Computed values

Crystal & Method & Remark & Cahill-Watson-Pohl minimum thermal conductivity at T = 300 K [W/m·K] & Cahill–Pohl κ$_{min}$(T → ∞) [W/m·K] & v$_{L}$ [km s⁻¹] & Transverse sound velocity v$_{t}$ [km s⁻¹] \\
\hline
amorphous indium-germanium-selenium (6 at.% In, 5 at.% Ge and 89 at.% Se) & r2SCAN+rVV10 & a learned potential made the glass; its conductivities tend to be high & 0.25 & 0.25 & 2.12 & 1.12 \\
a-Sn$_{25.4}$Ga$_{5.7}$Mg$_{4.7}$O$_{64.2}$ & r2SCAN+rVV10 & a learned potential made the glass & 1.0 & 1.1 & 5.45 & 2.81 \\